DFT results

compound	space group	theory	result
CaC2	I4/mmm	r2SCAN	unit cell volume (6 atoms) 95.58 Å³
SiGe2N4	Fd-3m	PBEsol	cell volume 528.9 Å³; number of atoms in the cell 56
GdBrCl	R3m	r2SCAN+rVV10	unit cell volume (hexagonal axes, 9 atoms) 250.7 Å³
CaEu3N2H2	Cm	r2SCAN	volume of the unit cell (Z = 2) 271.7 Å³